Calculated properties

Pd2Se3 [Cmcm] by r2SCAN+rVV10 => vibrational entropy (50 K) 25.5 J/(mol K), vibrational entropy (100 K) 68.5 J/(mol K), vibrational entropy (200 K) 137.0 J/(mol K), vibrational entropy (298 K) 183.0 J/(mol K), vibrational entropy (600 K) 267.5 J/(mol K), vibrational entropy (1000 K) 331.0 J/(mol K)
LiHoSe2 [R-3m] by DFT (r2SCAN) => vibrational entropy (50 K) 17.6 J/(mol K), vibrational entropy (100 K) 54.8 J/(mol K), vibrational entropy (200 K) 112.0 J/(mol K), vibrational entropy (298 K) 149.6 J/(mol K), vibrational entropy (600 K) 217.6 J/(mol K), vibrational entropy (1000 K) 268.4 J/(mol K)
Li2BaCaP2 [P-3m1] by DFT (r2SCAN) => vibrational entropy (50 K) 18.0 J/(mol K), vibrational entropy (100 K) 55.8 J/(mol K), vibrational entropy (200 K) 124.8 J/(mol K), vibrational entropy (298 K) 175.8 J/(mol K), vibrational entropy (600 K) 274.2 J/(mol K), vibrational entropy (1000 K) 349.2 J/(mol K)
YbGa [Pm-3m] by DFT (r2SCAN) => vibrational entropy (50 K) 17.0 J/(mol K), vibrational entropy (100 K) 41.4 J/(mol K), vibrational entropy (200 K) 72.8 J/(mol K), vibrational entropy (298 K) 92.0 J/(mol K), vibrational entropy (600 K) 126.6 J/(mol K), vibrational entropy (1000 K) 152.0 J/(mol K)
CuAlTeSe [I212121] by DFT (r2SCAN) => vibrational entropy (50 K) 20.4 J/(mol K), vibrational entropy (100 K) 54.0 J/(mol K), vibrational entropy (200 K) 106.8 J/(mol K), vibrational entropy (298 K) 142.4 J/(mol K), vibrational entropy (600 K) 209.6 J/(mol K), vibrational entropy (1000 K) 260.0 J/(mol K)
CuC4N2H4Cl2 [C2/m] by r2SCAN+rVV10 => vibrational entropy (50 K) 20 J/(mol K), vibrational entropy (100 K) 58 J/(mol K), vibrational entropy (200 K) 129 J/(mol K), vibrational entropy (298 K) 185 J/(mol K), vibrational entropy (600 K) 316 J/(mol K), vibrational entropy (1000 K) 442 J/(mol K)
ZnAs2 [P21/c] by DFT (r2SCAN) => vibrational entropy (50 K) 11.7 J/(mol K), vibrational entropy (100 K) 34.8 J/(mol K), vibrational entropy (200 K) 74.1 J/(mol K), vibrational entropy (298 K) 101.1 J/(mol K), vibrational entropy (600 K) 151.5 J/(mol K), vibrational entropy (1000 K) 189.6 J/(mol K)
Ag2HfS3 [Cmce] by DFT (r2SCAN) => vibrational entropy (50 K) 44.4 J/(mol K), vibrational entropy (100 K) 97.2 J/(mol K), vibrational entropy (200 K) 177.0 J/(mol K), vibrational entropy (298 K) 231.0 J/(mol K), vibrational entropy (600 K) 331.8 J/(mol K), vibrational entropy (1000 K) 407.4 J/(mol K)
post-titanite CaGe2O5 by DFT (r2SCAN) => vibrational entropy (50 K) 4.0 J/(mol K), vibrational entropy (100 K) 21.6 J/(mol K), vibrational entropy (200 K) 72.8 J/(mol K), vibrational entropy (298 K) 123.2 J/(mol K), vibrational entropy (600 K) 239.2 J/(mol K), vibrational entropy (1000 K) 335.2 J/(mol K)
Ir3Si2 [P-3m1] by DFT (r2SCAN) => vibrational entropy (50 K) 12.0 J/(mol K), vibrational entropy (100 K) 43.0 J/(mol K), vibrational entropy (200 K) 99.5 J/(mol K), vibrational entropy (298 K) 141.0 J/(mol K), vibrational entropy (600 K) 223.0 J/(mol K), vibrational entropy (1000 K) 285.5 J/(mol K)
MnAlCr2Se6 [R3] by DFT (r2SCAN) => vibrational entropy (50 K) 30 J/(mol K), vibrational entropy (100 K) 106 J/(mol K), vibrational entropy (200 K) 238 J/(mol K), vibrational entropy (298 K) 329 J/(mol K), vibrational entropy (600 K) 497 J/(mol K), vibrational entropy (1000 K) 624 J/(mol K)
Sr2CrO4Cl [Pbcm] by r2SCAN+U => vibrational entropy (50 K) 18.4 J/(mol K), vibrational entropy (100 K) 61.6 J/(mol K), vibrational entropy (200 K) 141.6 J/(mol K), vibrational entropy (298 K) 201.6 J/(mol K), vibrational entropy (600 K) 324.0 J/(mol K), vibrational entropy (1000 K) 421.6 J/(mol K)
B6C [R-3m] by DFT (r2SCAN) => vibrational entropy (50 K) 0.0 J/(mol K), vibrational entropy (100 K) 2.1 J/(mol K), vibrational entropy (200 K) 16.1 J/(mol K), vibrational entropy (298 K) 38.5 J/(mol K), vibrational entropy (600 K) 113.4 J/(mol K), vibrational entropy (1000 K) 189.0 J/(mol K)
FeSn(BO3)2 [P-1] by r2SCAN+U => vibrational entropy (50 K) 5 J/(mol K), vibrational entropy (100 K) 28 J/(mol K), vibrational entropy (200 K) 87 J/(mol K), vibrational entropy (298 K) 142 J/(mol K), vibrational entropy (600 K) 271 J/(mol K), vibrational entropy (1000 K) 385 J/(mol K)
Ag2As2O7 [Fd-3m] by DFT (r2SCAN) => vibrational entropy (100 K) 47 J/(mol K), vibrational entropy (200 K) 132 J/(mol K), vibrational entropy (298 K) 207 J/(mol K), vibrational entropy (600 K) 372 J/(mol K), vibrational entropy (1000 K) 505 J/(mol K)
Ba2SrCaSe4 [P2/m] by r2SCAN+rVV10 => vibrational entropy (50 K) 45.6 J/(mol K), vibrational entropy (100 K) 133.6 J/(mol K), vibrational entropy (200 K) 255.2 J/(mol K), vibrational entropy (298 K) 332.0 J/(mol K), vibrational entropy (600 K) 468.8 J/(mol K), vibrational entropy (1000 K) 570.4 J/(mol K)